Computed values

With r2SCAN+rVV10, we obtain for the (101) facet of La8SnBi5 (space group I-4, tetragonal) (outermost layer La, subsurface Bi and 2 La) a work function of 3.06 eV.
With r2SCAN, we obtain for Sc2Cu2Ga (space group P4/mbm, tetragonal) an energy of formation of -0.40 eV per atom.